RbScGaF₇ (space group Amm2) by r²SCAN => volume of the unit cell (20 atoms) 269.4 Å³